Task: estimate the r²SCAN+U result for Li2SrMnCl6 [R3, rhombohedral].
Answer: other spins edge below the valence band top 0.73 eV and other spins edge above the conduction band bottom 0.23 eV

Q: What does r²SCAN+U give for CaAg2CoF6 [P21/c, monoclinic]?
A: The other spins edge below the valence band top is 0.36 eV and the other spins edge above the conduction band bottom is 0.06 eV.